Computed values

Formula & Space group & Functional & Remark & Net moment per formula unit [μB] \\
\hline
SrPt$_{2}$Ge$_{2}$ & I4/mmm, tetragonal & r2SCAN & - & 0.00 \\
Sr$_{2}$RhIrO$_{6}$ & C2/m, monoclinic & r2SCAN & - & 0.00 \\
Mn2Al2HfON4 & R3m & r2SCAN & - & 0.00 \\
Hf$_{2}$Se$_{3}$ & Fddd, orthorhombic & r2SCAN & - & 0.00 \\
AgAu$_{2}$NbTe$_{4}$ & P$\bar{4}$2m, tetragonal & r2SCAN+rVV10 & - & 0.00 \\
LaCuGe & P6$_{3}$/mmc, hexagonal & PBE & - & 0.00 \\
Au$_{2}$Ga$_{2}$Sn & P6$_{3}$/mmc, hexagonal & r2SCAN & - & 0.00 \\
Na2CaNpO4 & P2/m & r2SCAN+U & - & 3.00 \\
Nd$_{3}$TaO$_{7}$ & Cmcm, orthorhombic & r2SCAN & 4f moments left out & 0.00 \\
CdFeF$_{4}$ & I4/mcm, tetragonal & r2SCAN & - & 0.00 \\
Ni$_{4}$Co$_{8}$PdPt$_{3}$ & P3m1, trigonal & r2SCAN & another spin order may be lower & 18.56 \\
KNdTi$_{2}$O$_{6}$ & Fm$\bar{3}$m, cubic & r2SCAN+rVV10 & 4f moments left out & 0.00 \\
CsSr$_{3}$Nb$_{8}$O$_{16}$ & Pm, monoclinic & r2SCAN & - & 0.00 \\
K$_{2}$PtIn & P4/nmm, tetragonal & r2SCAN & - & 0.00 \\
Fe2CoNiB2 & Pma2 & r2SCAN+rVV10 & another spin order may be lower & 6.15 \\
La2MnNi9 & P4/mmm & r2SCAN & - & 6.25 \\
YIn$_{3}$N$_{4}$ & P2/m, monoclinic & r2SCAN & - & 0.00 \\
LiCr$_{2}$PaO$_{8}$ & I$\bar{4}$m2, tetragonal & r2SCAN & - & 0.00 \\
Zn2Mn2Nb2O9 & P-3c1 & r2SCAN+U & - & 0.00 \\
LaMn$_{2}$Ge$_{2}$ & I4/mmm, tetragonal & PBE & other calculations of this phase find no net moment & 3.99 \\
BaMn2(PO4)2 & C2 & r2SCAN+U & - & 0.00 \\
NaMo3Se3 & P63/m & r2SCAN+rVV10 & - & 0.00 \\
Zn$_{15}$PtO$_{16}$ & Cm, monoclinic & r2SCAN & - & 0.00 \\
Ra$_{3}$ScRhO$_{6}$ & C2/m, monoclinic & r2SCAN & - & 0.00 \\
YCo3B2 & P6/mmm & r2SCAN & - & 0.00 \\
Sr$_{7}$RhRu$_{8}$F$_{48}$ & P1, triclinic & r2SCANh & the magnetic order is undecided & 7.00 \\
Pt$_{3}$Ni$_{4}$ & R3m, rhombohedral & PBEsol & another spin order may be lower & 3.58 \\
Li6Mg3Hf2Zr4N12 & C2/m & r2SCAN & - & 0.00 \\
Sn$_{2}$Sb$_{2}$Se$_{5}$ & P$\bar{3}$m1, trigonal & optB86b-vdW & - & 0.00 \\
Sr$_{2}$PdSe & R$\bar{3}$m, rhombohedral & r2SCAN & - & 0.00 \\
TiCo$_{5}$ & Cmmm, orthorhombic & PBEsol & - & 5.30 \\
Sc$_{5}$ZrRh$_{4}$ & P4/mmm, tetragonal & r2SCAN & - & 0.00 \\